Simulation summary

amorphous Al65Zr24Si11 oxide was studied in r2SCAN+rVV10 (remark: a learned potential made the glass), where its mass density equals 3.68 g cm⁻³.
Within r2SCAN+rVV10, amorphous Ta71Ti29 oxide (remark: a learned potential made the glass) is found to have a mass density of 6.71 g cm⁻³.
tetragonal NbBO₄ [I4̄] was studied in r2SCAN, where its ρ equals 2.62 g cm⁻³, its decomposition energy ΔE_d (compound minus competing phases) equals 161 meV/atom and its E_coh per atom equals 6.63 eV per atom. In experiments on NbBO4 (zircon type, I41/amd), the density is 5.27 g/cm³ (X-ray density).
LiPr2FeO6 [P21/c] was studied in r2SCAN, where its ρ equals 6.59 g cm⁻³ and its decomposition energy ΔE_d (compound minus competing phases) equals -85 meV/atom.